Calculated properties

formula  symmetry  theory  remark  result
monoclinic SrCa3Ga4Al2O14  Cm, no. 8  HSE06 hybrid DFT  -  volume of the conventional unit cell (48 atoms) 746.4 Å³
cinnabar-type HgSe  P3_221, no. 154  PBE+D4  -  volume of the conventional unit cell 155.5 Å³; number of atoms in the cell 6
Ba3Cr2O8  R-3m  r²SCAN+D4  -  volume of the conventional unit cell (hexagonal axes) 605.7 Å³; number of formula units Z 3; volume per atom 15.53 Å³
orthorhombic Al4Au3SrBaAs  Pmm2, no. 25  MS-PBEl  -  volume of the conventional unit cell (10 atoms) 220.6 Å³; volume per atom 22.06 Å³
tetragonal Pb2Pt  I4/mcm, no. 140  r2SCAN meta-GGA  -  volume of the conventional unit cell (Z = 4) 286.1 Å³; volume per atom 23.84 Å³
orthorhombic Al6Ru2Mo  Fmmm, no. 69  SevenNet-l3i5 (machine-learned potential)  -  volume of the conventional unit cell (Z = 4) 519.0 Å³
triclinic Mo3MgS4  P-1, no. 2  r2SCAN meta-GGA  -  volume of the conventional unit cell (16 atoms) 283.7 Å³; volume per atom 17.73 Å³
monoclinic NbTa3O10  Cm, no. 8  DFT (PBEsol)  -  volume of the conventional unit cell 386.4 Å³; number of formula units Z 2
monoclinic AlNb2N3  C2/m, no. 12  PET-OMat-S (machine-learned potential)  -  volume of the conventional unit cell (Z = 4) 244.5 Å³
trigonal HgCd2MgSe4  P3m1, no. 156  DFT (PBEsol)  -  volume of the conventional unit cell 223.4 Å³; number of formula units Z 1
orthorhombic W3Zr2Nb3  Immm, no. 71  HISS  -  volume of the conventional unit cell 290.3 Å³; number of formula units Z 2
tetragonal Al4ZnRh  I4_1/amd, no. 141  r²SCAN+rVV10  -  volume of the conventional unit cell (24 atoms) 404.4 Å³; volume per atom 16.85 Å³
rhombohedral Ni2Pt3Ir2  R3m, no. 160  DFT (PBEsol)  -  volume of the conventional unit cell (hexagonal axes, 21 atoms) 285.2 Å³
orthorhombic AlV4Ti  Cmmm, no. 65  r2SCAN meta-GGA  -  volume of the conventional unit cell (Z = 2) 177.6 Å³
orthorhombic NiLa2O4  Fmmm, no. 69  MACE-MPA-0 (machine-learned potential)  -  volume of the conventional unit cell (Z = 4) 380.2 Å³
orthorhombic Al2NiCo  Pmc2_1, no. 26  HISS  doubtful: it relaxed to a cell whose proportions differ from the given one's by over 8%  volume of the conventional unit cell (Z = 2) 92.20 Å³
rhombohedral MoCrCSi  R3m, no. 160  r2SCAN meta-GGA  -  volume of the conventional unit cell (hexagonal axes) 140.6 Å³; number of atoms in the cell 12; volume per atom 11.72 Å³
tetragonal Ag2SbAlTe4  I-4, no. 82  r2SCAN meta-GGA  -  volume of the conventional unit cell (16 atoms) 543.9 Å³
rhombohedral Sn2AuSb7  R3m, no. 160  DFT (PBEsol)  -  volume of the conventional unit cell (hexagonal axes, 30 atoms) 812.4 Å³; volume per atom 27.08 Å³
orthorhombic Ir3CoLa2B4C2  C222, no. 21  r2SCAN meta-GGA  -  volume of the conventional unit cell 306.6 Å³; number of formula units Z 2
hexagonal ZnK6Se4  P6_3mc, no. 186  DFT (PBE)  -  volume of the conventional unit cell 734.0 Å³; number of formula units Z 2
tetragonal Th2BiY2O6  I4/mmm, no. 139  r2SCAN meta-GGA  -  volume of the conventional unit cell 380.4 Å³; number of formula units Z 2
monoclinic TlLa2NaSe3S  Pm, no. 6  DFT (PBEsol)  -  volume of the conventional unit cell 231.3 Å³; number of formula units Z 1
monoclinic RuMgO4  P2/c, no. 13  MACE-MPA-0 (machine-learned potential)  -  volume of the conventional unit cell (12 atoms) 134.0 Å³
tetragonal TiPbO3  I4/mcm, no. 140  MACE-MPA-0 (machine-learned potential)  -  volume of the conventional unit cell 251.1 Å³; number of formula units Z 4
monoclinic Nb5Ti5Ge6  Cm, no. 8  r2SCAN meta-GGA  -  volume of the conventional unit cell (Z = 2) 518.4 Å³
monoclinic Si5GeN8  Cc, no. 9  CHGNet 0.3.0 (machine-learned potential)  -  volume of the conventional unit cell (56 atoms) 614.2 Å³
tetragonal LiO  P4_2/mnm, no. 136  r²SCAN-L  -  volume of the conventional unit cell 76.30 Å³; number of atoms in the cell 8
rhombohedral ZrHfN2I2  R3m, no. 160  PBE+D3(BJ)  -  volume of the conventional unit cell (hexagonal axes) 367.7 Å³; number of formula units Z 3; volume per atom 20.43 Å³
alpha-MnSO4  -  PBE+U  -  volume of the conventional unit cell (Z = 4) 307.9 Å³
PtPdNi2Si4  Pm  DFT-LDA  -  volume of the conventional unit cell 104.5 Å³; number of formula units Z 1
monoclinic ScBaF5  C2/c, no. 15  r2SCAN meta-GGA  -  volume of the conventional unit cell 381.1 Å³; number of atoms in the cell 28